Computed values

Task: estimate the r²SCAN+rVV10 result for barium lanthanum copper selenide (BaLaCuSe3) (space group Cmcm).
Answer: m*_DOS (electrons) 0.68 m₀, effective density of states for electrons at T = 300 K 1.4e+19 cm⁻³, energy separation to the next conduction band 0.44 eV, hole mass 1.2 m₀, hole density-of-states effective mass 1.3 m₀ and valence-band effective DOS at 300 K 3.6e+19 cm⁻³

Task: estimate the r²SCAN+rVV10 result for yttrium tin selenide (Y6SnSe4) (space group Cmcm).
Answer: total magnetic moment per atom 0.1 μB/atom

Task: estimate the rVV10 result for a sheet of NbMoS3Se (space group Cm) (2 layers).
Answer: energy of cleavage 0.5 J/m^2

Q: What does r2SCAN meta-GGA give for the Zr-Co-Al compound ZrCo4Al (space group F-43m)?
A: The maximum atomic magnetic moment μ_max is 1.59 μ_B, the net magnetization is 0.80 T, the absolute spin polarisation at the Fermi level is 51 % and the lowest energy among non-FM spin configurations, referenced to FM is 43 meV per magnetic atom.

Task: estimate the r²SCAN+rVV10 result for a (1 1 0) slab of zirconium arsenide (Zr2As) (space group I4/mmm).
Answer: surface energy γ 1.7 J/m^2

Task: estimate the r2SCAN meta-GGA result for interfacial selenium impurity on silicon lattice sites, TiSi(101) on Si(001) (1.69×10¹⁴ per cm²) (remark: a nearly equal site gives another shift; an idealized interface; this method failed its lab check).
Answer: ΔE (substituting for Si in TiSi atomic layer 2, relative to the main interface site) 0.20 eV and energy for Si-site substitution in the TiSi interior with respect to the main interfacial site 0.61 eV

Task: estimate the r2SCAN meta-GGA result for a random solid solution of Al0.25Hf0.75B2 (space group P6/mmm).
Answer: mixing energy 49.2 meV atom⁻¹, interaction parameter Ω 0.787 eV per shared site, crystal density 9.36 g/cc and relative volume of mixing ΔV_mix/V_Vegard 0.9 %

Task: estimate the r²SCAN+rVV10 result for Na2AgGdBr6 (space group C2).
Answer: E above hull 21 meV atom⁻¹, cohesive energy 3.50 eV atom⁻¹ and crystal density 4.44 g/cc

Q: What does HSE06 hybrid DFT give for MoAt3 (space group P6_3/mcm)?
A: The theoretical lowest direct bandgap is 2.13 eV.

Q: What does PET-OMat-S (machine-learned potential) give for CoNiCu5 (space group Cm)?
A: The B0 is 159 GPa.

Q: What does r²SCAN+rVV10 give for nickel palladium selenide (NiPd2Se6) (space group C2/m)?
A: The real part of the dielectric constant at a wavelength of 633 nm is 3.6 and the imaginary permittivity ε″ at 633 nm is 24.

Q: What does r2SCAN meta-GGA give for the Ba-Sr-In compound Ba2Sr3In6 (space group P-6m2)?
A: The B0 is 30 GPa.